We ran r²SCAN on orthorhombic CuIn3Sr4 (Pmm2) and found that its Bader volume averaged over Sr sites is 24.2 Å^3, its Bader volume averaged over Cu sites is 37.0 Å^3 and its Bader volume averaged over In sites is 47.2 Å^3.
We ran r²SCAN on ZrNiAuIn (F-43m) and found that its Bader volume averaged over Zr sites is 13.9 Å^3, its Bader volume averaged over Ni sites is 16.2 Å^3, its Bader volume averaged over Au sites is 22.3 Å^3 and its Bader volume averaged over In sites is 17.6 Å^3.
When monoclinic Ca8PtRh2 (Cm) is calculated with r²SCAN, the Bader volume averaged over Ca sites is 19.4 Å^3, the Bader volume averaged over Rh sites is 57.8 Å^3 and the Bader volume averaged over Pt sites is 52.4 Å^3.
We ran r²SCAN on Y2NiAl7 (I41md) and found that its Bader volume averaged over Y sites is 16.8 Å^3, its Bader volume averaged over Ni sites is 28.5 Å^3 and its Bader volume averaged over Al sites is 17.3 Å^3.
We ran r²SCAN on monoclinic Ge2K2Na4O7 (P21) and found that its Bader volume averaged over K sites is 20.2 Å^3, its Bader volume averaged over Na sites is 8.9 Å^3, its Bader volume averaged over Ge sites is 8.4 Å^3 and its Bader volume averaged over O sites is 19.1 Å^3.
When hexagonal CuS2V (P63/mmc) is calculated with r²SCAN, the Bader volume averaged over Cu sites is 17.0 Å^3, the Bader volume averaged over V sites is 9.3 Å^3 and the Bader volume averaged over S sites is 19.7 Å^3.
When PdSnAs (F-43m) is calculated with r²SCAN, the Bader volume averaged over Pd sites is 19.0 Å^3, the Bader volume averaged over Sn sites is 21.4 Å^3 and the Bader volume averaged over As sites is 22.5 Å^3.
When Ce2CdO2Se2 (P42/nmc) is calculated with r²SCAN, the Bader volume averaged over Ce sites is 19.1 Å^3, the Bader volume averaged over Cd sites is 21.6 Å^3, the Bader volume averaged over O sites is 12.8 Å^3 and the Bader volume averaged over Se sites is 33.0 Å^3.
When tetragonal PdPt4Sb3Sr2 (P-4m2) is calculated with r²SCAN, the Bader volume averaged over Sr sites is 18.7 Å^3, the Bader volume averaged over Pd sites is 19.8 Å^3, the Bader volume averaged over Pt sites is 25.0 Å^3 and the Bader volume averaged over Sb sites is 22.2 Å^3.
When orthorhombic N2OSc3 (Immm) is calculated with r²SCAN, the Bader volume averaged over Sc sites is 8.9 Å^3, the Bader volume averaged over O sites is 12.6 Å^3 and the Bader volume averaged over N sites is 14.0 Å^3.
We ran r²SCAN on monoclinic C3Sc2Sn3Ti4 (C2/c) and found that its Bader volume averaged over Sc sites is 10.4 Å^3, its Bader volume averaged over Ti sites is 10.2 Å^3, its Bader volume averaged over Sn sites is 27.9 Å^3 and its Bader volume averaged over C sites is 15.1 Å^3.
When YMgIrPd (F-43m) is calculated with r²SCAN, the Bader volume averaged over Y sites is 13.5 Å^3, the Bader volume averaged over Mg sites is 5.8 Å^3, the Bader volume averaged over Ir sites is 29.6 Å^3 and the Bader volume averaged over Pd sites is 23.5 Å^3.
We ran r²SCAN on monoclinic In2La3Rh4 (C2/m) and found that its Bader volume averaged over La sites is 22.5 Å^3, its Bader volume averaged over Rh sites is 23.5 Å^3 and its Bader volume averaged over In sites is 21.7 Å^3.
We ran r²SCAN on Sc8CO4N3 (R-3m) and found that its Bader volume averaged over Sc sites is 9.1 Å^3, its Bader volume averaged over C sites is 15.4 Å^3, its Bader volume averaged over O sites is 12.9 Å^3 and its Bader volume averaged over N sites is 13.9 Å^3.
We ran r²SCAN on orthorhombic Mg3Rh3Zn (Cmmm) and found that its Bader volume averaged over Mg sites is 6.4 Å^3, its Bader volume averaged over Rh sites is 26.2 Å^3 and its Bader volume averaged over Zn sites is 15.6 Å^3.
We ran r²SCAN on cubic CrFe4Pd (F-43m) and found that its Bader volume averaged over Cr sites is 12.0 Å^3, its Bader volume averaged over Fe sites is 12.0 Å^3 and its Bader volume averaged over Pd sites is 18.0 Å^3.